Computed values

formula	space group	method	result
orthorhombic MgLi$_{2}$Br$_{4}$	Pmn2$_{1}$	r2SCAN, for one domain at 0 K	absolute value of the piezoelectric charge constant d$_{33}$ along the c axis 16.5 pC/N
Ca2ScNbO6	P21/c	a symmetry test for piezoelectricity	absolute value of the piezoelectric charge constant d$_{33}$ along the c axis 0.0 pC/N; highest piezoelectric coupling k² for thickness-longitudinal vibration 0.0 %; largest d$_{33}$ over all crystal orientations 0.0 pC/N; maximum longitudinal piezoelectric stress coefficient 0.00 C/m2; maximum e$_{31}$,f 0.00 C/m2; maximum piezoelectric voltage constant g$_{33}$ 0 mV m/N
orthorhombic RbGeBr$_{3}$	Pna2$_{1}$	r2SCAN+rVV10, for one domain at 0 K	absolute value of the piezoelectric charge constant d$_{33}$ along the c axis 12.0 pC/N
trigonal Rb$_{3}$Nb$_{3}$O$_{12}$B$_{2}$	P31m	PBEsol, for one domain at 0 K	absolute value of the piezoelectric charge constant d$_{33}$ along the c axis 42.1 pC/N
Lu2(CN2)3	R32	r2SCAN, for one domain at 0 K	absolute value of the piezoelectric charge constant d$_{33}$ along the c axis 0.0 pC/N
hexagonal CdNa$_{6}$Te$_{4}$	P6$_{3}$mc	r2SCAN+rVV10, for one domain at 0 K	absolute value of the piezoelectric charge constant d$_{33}$ along the c axis 21.9 pC/N
cubic Al$_{3}$Ga$_{3}$Sr$_{4}$O$_{12}$Te	P$\bar{4}$3n	r2SCAN, for one domain at 0 K	absolute value of the piezoelectric charge constant d$_{33}$ along the c axis 0.0 pC/N
Li4Al3Ge3O12I	P-43n	r2SCAN, for one domain at 0 K	absolute value of the piezoelectric charge constant d$_{33}$ along the c axis 0.0 pC/N